Simulation summary

Zr4CN [Imma] / r2SCAN meta-GGA / elastic constant C11: 246 GPa / elastic constant C12: 48.7 GPa / elastic constant C13: 127 GPa / elastic constant C22: 242 GPa / elastic constant C23: 123 GPa / elastic constant C33: 166 GPa
dysprosium cobalt germanide Dy2CoGe2 [C2/m] / r2SCAN meta-GGA / elastic constant C44: 61.7 GPa / elastic constant C55: 49.7 GPa / elastic constant C66: 71.3 GPa / elastic constant C15: -2.8 GPa / elastic constant C25: 0.1 GPa / elastic constant C35: 6.4 GPa
La2YSi2 [P4/mbm] / r2SCAN meta-GGA / elastic constant C11: 121 GPa / elastic constant C12: 38.1 GPa / elastic constant C13: 43.4 GPa / elastic constant C33: 115 GPa / elastic constant C44: 57.8 GPa / elastic constant C66: 38.5 GPa
FePS [P2_1/c] / r2SCAN meta-GGA / elastic constant C44: 140 GPa / elastic constant C55: 124 GPa / elastic constant C66: 152 GPa / elastic constant C15: 18.0 GPa / elastic constant C25: -16.2 GPa / elastic constant C35: -35.0 GPa
ZnGeF4 [P-1] / r²SCAN+rVV10 / elastic constant C44: 25.9 GPa / elastic constant C55: 18.8 GPa / elastic constant C66: 30.3 GPa / elastic constant C14: 0.8 GPa / elastic constant C15: -0.3 GPa / elastic constant C16: -11.5 GPa
CrTiVS4 [Cm] / r2SCAN meta-GGA / elastic constant C11: 133 GPa / elastic constant C12: 38.7 GPa / elastic constant C13: 41.3 GPa / elastic constant C22: 156 GPa / elastic constant C23: 44.5 GPa / elastic constant C33: 161 GPa
cesium potassium vanadium sulfide CsKVS3 [C2/m] / r²SCAN+rVV10 / elastic constant C44: 5.0 GPa / elastic constant C55: 16.1 GPa / elastic constant C66: 3.8 GPa / elastic constant C15: 8.2 GPa / elastic constant C25: 0.8 GPa / elastic constant C35: -4.0 GPa
scandium chromium vanadium oxide Sc2CrVO6 [R3] / r²SCAN+U / elastic constant C11: 340 GPa / elastic constant C12: 175 GPa / elastic constant C13: 136 GPa / elastic constant C33: 275 GPa / elastic constant C44: 68.0 GPa / elastic constant C14: 3.2 GPa
ZnIn2Se2S2 [C2] / r²SCAN+rVV10 / elastic constant C11: 90.1 GPa / elastic constant C12: 32.9 GPa / elastic constant C13: 11.7 GPa / elastic constant C22: 56.0 GPa / elastic constant C23: 29.3 GPa / elastic constant C33: 69.4 GPa
silver gold sulfide Ag5Au3S4 [P1] / r2SCAN meta-GGA / elastic constant C44: 11.7 GPa / elastic constant C55: 6.1 GPa / elastic constant C66: 6.9 GPa / elastic constant C14: 0.7 GPa / elastic constant C15: 2.3 GPa / elastic constant C16: -2.8 GPa
Li4NbO4 [I4/m] / r2SCAN meta-GGA / elastic constant C16: -8.9 GPa
Ta8Nb2Al [P-1] / r2SCAN meta-GGA / elastic constant C11: 271 GPa / elastic constant C12: 143 GPa / elastic constant C13: 138 GPa / elastic constant C22: 269 GPa / elastic constant C23: 159 GPa / elastic constant C33: 268 GPa
strontium calcium germanide Sr2CaGe2 [P4/mbm] / r2SCAN meta-GGA / elastic constant C11: 69.7 GPa / elastic constant C12: 20.0 GPa / elastic constant C13: 27.5 GPa / elastic constant C33: 51.6 GPa / elastic constant C44: 30.2 GPa / elastic constant C66: 39.4 GPa
InSb3S6 [P2_1/m] / r²SCAN+rVV10 / elastic constant C11: 22.7 GPa / elastic constant C12: 8.0 GPa / elastic constant C13: 3.5 GPa / elastic constant C22: 87.1 GPa / elastic constant C23: 14.3 GPa / elastic constant C33: 25.9 GPa
LaYGa3 intermetallic [Cmcm] / r2SCAN meta-GGA / elastic constant C11: 119 GPa / elastic constant C12: 37.4 GPa / elastic constant C13: 39.1 GPa / elastic constant C22: 161 GPa / elastic constant C23: 34.0 GPa / elastic constant C33: 157 GPa
cesium mercury chloride CsHgCl3 [P3_2] / r²SCAN+rVV10 / elastic constant C15: -3.4 GPa